Task: estimate the DFT-r2SCAN result for B2 Cr1 Fe5 Sc2 (P42₁2).
Answer: energy above hull 219 meV/atom, cohesive energy 4.83 eV/atom, states at Fermi level 0.38 per eV per atom, unenhanced Sommerfeld coefficient 9.0 mJ/(mol K²) and density 6.07 g/cm³

Task: estimate the DFT-r2SCAN result for Ga1 La6 Si2 (Immm).
Answer: energy above hull 22 meV/atom, cohesive energy 4.52 eV/atom, states at Fermi level 0.80 per eV per atom, unenhanced Sommerfeld coefficient 16.83 mJ/(mol K²) and density 5.84 g/cm³

Q: What does PBEsol+DMFT give for the (010) surface plane of Co2 Cr1 (Cmcm) (6.4 Å film)?
A: The electronic heat capacity coefficient γ is 29.604 mJ/(mol K²).

Task: estimate the PBEsol+DMFT result for Ag5 Pd4 (I4/mmm).
Answer: electronic heat capacity coefficient γ 4.941 mJ/(mol K²)